Q: What does DFT-r2SCAN give for Sr2Ag2Pd2ZnGe3 in P2 (2/2 superlattice)?
A: The mean distance from Pd to its 4 nearest neighbours is 2.522 Å and the mean distance from Ag to its 4 nearest neighbours is 2.662 Å.